Computed values

According to r2SCAN, the 121Sb Mössbauer spectrum of cubic Cu4MgSb [F-43m, #216] has an isomer shift against InSb (Sb) of -1.16 mm/s and a quadrupole coupling (Sb) of 0.00 mm/s. At the r²SCAN+rVV10 level, tetragonal Ga3In2Cu3P2S6 [P-4m2, #115] shows a bulk modulus of 83 GPa. According to r²SCAN+U+rVV10, rhombohedral VAg2KCl6 [R3, #146] has a magnetic moment of 0.2 μB per atom. According to r²SCAN+rVV10, AlTe [P-3m1] has a volume of 31 Å³ per atom.